Computed values

- LaScIr2Al (I-4m2): r²SCAN number of 5d electrons per lanthanum atom in filled states 2.0, La 5d-band center vs. EF (occupied states) -2.86 eV, number of 4f electrons per lanthanum atom in filled states 0.2, La 4f-band center vs. EF (occupied states) -2.23 eV, number of 3d electrons per scandium atom in filled states 1.8, Sc 3d-band center vs. EF (occupied states) -2.51 eV
- Na3NpHf2N6 (C2/m): r²SCAN number of 6d electrons per neptunium atom in filled states 2.0, normalized first moment of the occupied Np 6d projected density of states about the VBM -3.47 eV, number of 5f electrons per neptunium atom in filled states 3.7, normalized first moment of the occupied Np 5f projected density of states about the VBM -1.73 eV, number of 5d electrons per hafnium atom in filled states 2.0, normalized first moment of the occupied Hf 5d projected density of states about the VBM -2.86 eV